1. Ba9Sn3N2 (P-3m1): DFT-r2SCAN elastic constant C11 51.1 GPa, elastic constant C12 13.9 GPa, elastic constant C13 11.2 GPa, elastic constant C33 53.0 GPa, elastic constant C44 17.0 GPa, elastic constant C14 -1.4 GPa
2. Ca3Mn3N5 (P-1): DFT-r2SCAN elastic constant C11 165 GPa, elastic constant C12 86.4 GPa, elastic constant C13 54.4 GPa, elastic constant C22 174 GPa, elastic constant C23 72.3 GPa, elastic constant C33 174 GPa
3. SnP (I4mm): DFT-r2SCAN elastic constant C11 174 GPa, elastic constant C12 53.5 GPa, elastic constant C13 23.6 GPa, elastic constant C33 89.6 GPa, elastic constant C44 25.6 GPa, elastic constant C66 68.5 GPa
4. PtGeS4 (C2/m): r2SCAN+rVV10 elastic constant C44 74.5 GPa, elastic constant C55 19.0 GPa, elastic constant C66 13.0 GPa, elastic constant C15 -1.9 GPa, elastic constant C25 -4.0 GPa, elastic constant C35 -28.1 GPa
5. Cu2InGaTe2Se2 (C2): r2SCAN+rVV10 elastic constant C46 -0.4 GPa
6. Sr2PdSn8 (P4/mmm): DFT-r2SCAN elastic constant C11 80.4 GPa, elastic constant C12 37.7 GPa, elastic constant C13 36.3 GPa, elastic constant C33 83.0 GPa, elastic constant C44 22.7 GPa, elastic constant C66 29.3 GPa
7. KCuS (Pnma): r2SCAN+rVV10 elastic constant C44 8.8 GPa, elastic constant C55 8.8 GPa, elastic constant C66 3.6 GPa
8. NiPtCuZn (F-43m): DFT-r2SCAN elastic constant C11 217 GPa, elastic constant C12 182 GPa, elastic constant C44 105 GPa
9. C18H10F12I2N2 (P-1): r2SCAN+rVV10 elastic constant C45 -5.8 GPa, elastic constant C46 -6.9 GPa, elastic constant C56 6.2 GPa
10. Zr3As2 (Pnma): DFT-r2SCAN elastic constant C44 84.9 GPa, elastic constant C55 70.0 GPa, elastic constant C66 83.6 GPa
11. Sn3SeS3 (Cmcm): r2SCAN+rVV10 elastic constant C11 85.1 GPa, elastic constant C12 13.8 GPa, elastic constant C13 22.0 GPa, elastic constant C22 94.6 GPa, elastic constant C23 18.1 GPa, elastic constant C33 121 GPa
12. AlC3NH8Cl2 (P-1): r2SCAN+rVV10 elastic constant C45 -1.2 GPa, elastic constant C46 -0.7 GPa, elastic constant C56 0.0 GPa